{"formula": "tetragonal rubidium niobate (RbNbO3)", "sg": "#99", "case": "H_i center, at the allowed chemical potentials that minimize its formation energy", "xc": "r2SCAN with HSE06 band edges", "formation energy with Fermi level at valence band top (charge +1) [eV]": -1.52, "formation energy with Fermi level at valence band top (charge 0) [eV]": 1.53, "formation energy with Fermi level at valence band top (charge -1) [eV]": 4.69}